First-principles data

With rMS-RPBEl, we obtain for orthorhombic Mo3Pt3Co2 (Pmm2, orthorhombic) a total magnetic moment per atom of 0.41 μ_B/atom.

With r2SCAN+U, we obtain for monoclinic Li2CuO3 (C2/m, monoclinic) (remark: the magnetic order is undecided) a total magnetic moment per atom of 0.17 μ_B/atom.

With PBEsol, we obtain for rhombohedral Zr3O (R-3m, rhombohedral) a total magnetic moment per atom of 0.00 μ_B/atom.

With HSE06, we obtain for trigonal Li2CuPO4 (P3_221, trigonal) a total magnetic moment per atom of 0.00 μ_B/atom.

Calculations on hexagonal TiSi2N4 (P6_3/mmc, hexagonal) with r2SCAN yield a total magnetic moment per atom of 0.00 μ_B/atom.

With r2SCAN, we obtain for hexagonal HfWC2 (P6_3/mmc, hexagonal) a total magnetic moment per atom of 0.00 μ_B/atom.

Calculations on triclinic Gd2TaO5 (P-1, triclinic) with r2SCAN (remark: the magnetic order is undecided) yield a total magnetic moment per atom of 0.00 μ_B/atom.

With r2SCAN+U, we obtain for Na2Mn3O7 (P-1) a total magnetic moment per atom of 0.75 μ_B/atom.

Calculations on hexagonal U2Ni12P7 (P-6, hexagonal) with r2SCAN yield a total magnetic moment per atom of 0.00 μ_B/atom.

With PBEsol, we obtain for tetragonal VMnPt4Al2 (P4mm, tetragonal) (+2.25% shear strain between [100] and [001]) a total magnetic moment per atom of 0.00 μ_B/atom.

With HSE06+D3, we obtain for zincblende ZnPo a total magnetic moment per atom of 0.00 μ_B/atom.

With r2SCAN+U, we obtain for monoclinic K2NaNpF6 (P2_1/c, monoclinic) a total magnetic moment per atom of 0.40 μ_B/atom.